Computed values

With r2SCAN, we obtain for CaPt2Ge2 (space group P4/nmm) a formation energy per atom of -0.83 eV per atom. With r²SCAN+rVV10, we obtain for trigonal hafnium diselenide (0001)/tetragonal magnesium fluoride (110) a work per unit area to separate the interface into two free surfaces of 0.24 J/m^2, a shortest distance across the interface of 2.98 Å and an interface dipole potential step ΔV of 0.02 eV. Calculations on FeRhAu2 (space group P4mm) with r2SCAN yield a reflectance at 450 nm of 62 %, a reflectance at 550 nm of 63 %, a reflectance at 633 nm of 63 % and a reflectance at 650 nm of 63 %. With r²SCAN+U and HSE06, we obtain for InAlVF6 (space group P312) a static relative permittivity of 10.7.